Simulation summary

## Rb2MnSnSe2S2 [#113]
HSE06 results
computed smallest valence-to-conduction band separation at the same k-point: 2.77 eV

## Cs5IrO6 [#12]
HSE06 results
computed smallest valence-to-conduction band separation at the same k-point: 1.03 eV

## chalcopyrite BeSiAs2 [I-42d]
HSE06 results
computed smallest valence-to-conduction band separation at the same k-point: 1.66 eV
computed E_gap with SO coupling: 1.57 eV

## LiAlCl4 [#14]
r2SCAN results
computed smallest valence-to-conduction band separation at the same k-point: 6.42 eV

## Zn2SnSiN4 [I-4]
HSE06 results
computed smallest valence-to-conduction band separation at the same k-point: 2.91 eV
ρ: 5.89 g/cm³
formation energy ΔE_cp relative to the most competing phases: 42 meV per atom

## MnGaF5 [#15]
HSE06 results
computed smallest valence-to-conduction band separation at the same k-point: 4.93 eV

## ScNbCo2Sb2 [#31]
HSE06 results
computed smallest valence-to-conduction band separation at the same k-point: 1.27 eV
computed E_gap with SO coupling: 1.19 eV
computed lowest direct bandgap including spin-orbit interaction: 1.27 eV

## ZnPdF6 [#148]
HSE06 results
computed smallest valence-to-conduction band separation at the same k-point: 3.87 eV
computed E_gap with SO coupling: 3.86 eV

## TlCuZrS3 [Cmcm]
HSE06+D3 results
computed smallest valence-to-conduction band separation at the same k-point: 1.46 eV
ρ: 6.23 g/cm³
formation energy ΔE_cp relative to the most competing phases: -38 meV per atom

## LuGaO3 [#185]
HSE06 results
computed smallest valence-to-conduction band separation at the same k-point: 4.64 eV
computed E_gap with SO coupling: 4.60 eV

## orthorhombic perovskite CaHfS3
HSE06 results
computed smallest valence-to-conduction band separation at the same k-point: 2.34 eV
computed E_gap with SO coupling: 2.28 eV
computed lowest direct bandgap including spin-orbit interaction: 2.28 eV

## CsTl(SH)2 [I4/m]
HSE06 results
computed smallest valence-to-conduction band separation at the same k-point: 2.83 eV
computed E_gap with SO coupling: 2.61 eV
computed lowest direct bandgap including spin-orbit interaction: 2.61 eV